formula	space group	case	method	result	expt.
C16H19NO4	P21	-	r²SCAN+rVV10	electrons per atom (filled shells, N 2p) 3.2; band centre from the valence band top (filled shells, N 2p) -4.01 eV	-
C20H32Ag2N6O6P2	P-1	-	r²SCAN + spin-orbit coupling	r2SCAN gap with the coupling 2.60 eV	-
hexagonal BeO (10-10)/tetragonal ZnCN2 (100) stack	-	-	r²SCAN+rVV10	work of separation 0.67 J/m²; shortest distance across 1.85 Å; interface dipole -0.01 eV	-
Rb3Ag4Br9	R-3m	-	r²SCAN+rVV10	interband ε2 (0.5 eV) 25; interband ε2 (0.75 eV) 7.7; interband ε2 (1 eV) 6.2; interband ε2 (1.25 eV) 1.4; interband ε2 (1.5 eV) 1.0; interband ε2 (2 eV) 0.53	-
Sr3Ag2Ge3	Cmcm	-	DFT-r2SCAN	density 5.50 g/cm³; energy above competing phases 28 meV/atom; cohesive energy 3.38 eV/atom; states at Fermi level 0.45 per eV per atom	-
InS	R3m	-	r²SCAN+rVV10	energy above hull 87 meV/atom; cohesive energy 3.48 eV/atom; density 5.24 g/cm³	InS (orthorhombic, Pnnm): density 5.2 g/cm³ (298 K)
Ca3Ta2O8	C2/c	hole carriers	r²SCAN + spin-orbit coupling	highest power factor over relaxation time (300 K) 14 ×10¹⁰ W/(m K² s); highest power factor over relaxation time (600 K) 16 ×10¹⁰ W/(m K² s); highest power factor over relaxation time (900 K) 15 ×10¹⁰ W/(m K² s)	-
SrGaSi	I41md	-	DFT-PBEsol	volume 23 Å³ per atom	-
ordered Cd0.8Zn0.2S0.8Te0.2	I-4m2	-	Stillinger-Weber (force field)	volume 25 Å³ per atom	-
In4GaAl3P8	P1	-	r²SCAN+rVV10	net moment 0.0 μB per atom	-
Co3CdN	Pm-3m	-	DFT-r2SCAN	log moment slope with log volume 1.06; hydrostatic bulk modulus 197 GPa	-
Nb2PS10	P21212	N at the S position, growth environment most conducive to this defect, lattice site 4c (0.06, 0.62, 0.4)	r²SCAN+rVV10 with HSE06 band edges	formation energy with Fermi level at valence band top (charge 0) 1.93 eV; formation energy with Fermi level at valence band top (charge -1) 2.96 eV	-